According to PET-OMat-S (machine-learned potential), Cu6MgAl in Fm-3m, no. 225 (in the Pt6MgAl lattice) has a lowest zone-center optical phonon frequency (negative if imaginary) of 66.94 cm-1.
According to DFT (PBEsol), Cs2CdS2 in Ibam (-1.6% biaxial strain in the (010) plane) has a lowest zone-center optical phonon frequency (negative if imaginary) of 39.68 cm-1, a mean clamped-ion dielectric constant of 4.247 and a direction-averaged n(0) of 2.061.
At the hybrid DFT (HSE06) level, TaPt3 in Pm-3m, no. 221 shows a lowest zone-center optical phonon frequency (negative if imaginary) of 102.3 cm-1.
According to SevenNet-0 (machine-learned potential), Ta2Mo3 in I4/mmm, no. 139 (in the W2Mo3 lattice) has a lowest zone-center optical phonon frequency (negative if imaginary) of 81.80 cm-1.
At the hybrid DFT (HSE06) level, CdRhPdZn in F-43m, no. 216 (in the MgRhPdZn lattice) shows a lowest zone-center optical phonon frequency (negative if imaginary) of 175.8 cm-1.
According to DFT (r2SCAN), Ag3AuSe2 in R32, no. 155 (ε_[11-20] = -1%, uniaxial) has a lowest zone-center optical phonon frequency (negative if imaginary) of 51.83 cm-1.
According to DFT (r2SCAN), K2TlCl3 in Immm has a lowest zone-center optical phonon frequency (negative if imaginary) of 45.72 cm-1.
According to HSE06+D3, As2S2Se in R-3m, no. 166 (in the Sb2S2Se lattice) has a lowest zone-center optical phonon frequency (negative if imaginary) of -168.5 cm-1.